DFT results

Crystal	Space group	System	Functional	Result
KPt4P2	Cmmm	-	r2SCAN meta-GGA	magnetization M 0.00 μ_B/atom
TaSe2	P63/mmc, #194	2D slab, 1 layer	PBE+D3(BJ)	energy of cleavage 0.55 J/m²